First-principles data

ZnGa2Te2Se2 (P1) | r²SCAN and r²SCAN+rVV10 (remark: signs depend on the cell's orientation) | Pockels coefficient (r62): -0.38 pm/V | Pockels coefficient (r21): -0.37 pm/V | Pockels coefficient (r53): 0.33 pm/V | Pockels coefficient (r12): -0.15 pm/V | Pockels coefficient (r61): -0.09 pm/V | Pockels coefficient (r31): -0.01 pm/V
K2SeS (P63mc), +4.5% biaxial strain in the (0001) plane, other dimensions held | DFT (r2SCAN) | lowest optical phonon at the zone centre (negative if imaginary): 36.98 cm⁻¹ | mean electronic relative permittivity: 3.244 | long-wavelength refractive index (mean over directions): 1.801
Cd2Mg3Se5 (I-4m2) | hybrid DFT (HSE06) (remark: doubtful: it includes the strain energy of another functional's geometry) | formation energy: -1.15 eV per atom
Na3PdH5 (P4/mbm) | r²SCAN+rVV10 | net magnetic moment: 0.00 μB per atom
Na(CH4ON2)Cl·H2O (C2) | DFT (r2SCAN) (remark: signs depend on the cell's orientation) | second-harmonic coefficient (d23): -0.35 pm/V | second-harmonic coefficient (d14): -0.27 pm/V | second-harmonic coefficient (d16): 0.26 pm/V | second-harmonic coefficient (d22): -0.20 pm/V
B2 HoHg | DFT (r2SCAN) | permittivity at 633 nm (ε1): 1.7 | permittivity at 633 nm (ε2): 16
K2FeP2O7 (P-42_1m) | r²SCAN+U | percent change of axes for 1 percent of volume (a): 0.20 | percent change of axes for 1 percent of volume (c): 0.61
TaBO4 (I41/amd), start: r²SCAN | G0W0 from r²SCAN | least direct gap by G0W0 from r2SCAN: 5.69 eV | excess of the least direct gap over the band gap by G0W0 from r2SCAN: 0.06 eV
Ag2Al5 (R-3m) | DFT (r2SCAN) | superconducting gap: 0.074 meV | London penetration depth: 29 nm | coherence length: 2100 nm | Sommerfeld coefficient with phonon enhancement: 8.0 mJ/(K² mol of formula units) | states of both spins at Fermi level: 0.34 per eV per atom | plasma energy: 8.0 eV
C2I4O2Pt2 (C2/c), at 2 GPa | HSE06+D3(BJ) (remark: doubtful) | mean electron effective mass: 1.08 electron masses
RbCdPO4 (P2_1/m) | DFT (r2SCAN) | vibrational free energy (50 K): 71 meV/atom | vibrational free energy (100 K): 68 meV/atom | vibrational free energy (200 K): 54 meV/atom | vibrational free energy (298 K): 32 meV/atom | vibrational free energy (600 K): -70 meV/atom | vibrational free energy (1000 K): -259 meV/atom
MgRuGa (Amm2) | DFT (r2SCAN) | elastic constant (C44): 78.2 GPa | elastic constant (C55): 48.7 GPa | elastic constant (C66): 105 GPa
KUO2(CO3) (P6_3/mmc) | r²SCAN+U shifted to the HSE06 gap | onset of direct absorption at 1 per μm: 4.91 eV | calculated onset above band gap: 1.64 eV | onset of direct absorption at 10 per μm: 7.16 eV | direct absorption at 589 nm: 0.00 per μm | efficiency of an ideal solar cell 0.5 μm thick by direct absorption: 0.0 %
Pd3Au2In2 (C2/m) | DFT (r2SCAN) | resistivity times mean free path along worst axis: 12.2 ×10⁻¹⁶ Ω m²
Sc6ZrSnO2 (Cm) | DFT (PBEsol) | volume: 18.0 Å³ per atom
Na3Tl3CoO8 (R-3m) | r²SCAN shifted to the HSE06 gap | calculated onset above band gap: 0.71 eV | onset of direct absorption at 10 per μm: 3.08 eV | direct absorption at 589 nm: 0.028 per μm | efficiency of an ideal solar cell 0.5 μm thick by direct absorption: 9.2 %